Simulation summary

## CaMgHg2Al2 [P-3m1]
AM05 results
remark: doubtful: it includes the strain energy of another functional's geometry
formation energy from the elements: -0.25 eV per atom